Ba<sub>2</sub>NiN<sub>2</sub> in Fmmm by DFT-r2SCAN -> cell volume V (20 atoms) 429.7 Å³
PoAlGaSe<sub>4</sub> in I-4 by DFT-PBEsol -> cell volume V 361.8 Å³, number of atoms in the cell 14
LaBiLu<sub>2</sub>O<sub>6</sub> in P-3m1 by DFT-r2SCAN -> cell volume V (Z = 1) 159.4 Å³
Ta<sub>2</sub>WN<sub>3</sub> in P-6 by MACE-MPA-0 (machine-learned potential) -> cell volume V (Z = 1) 64.90 Å³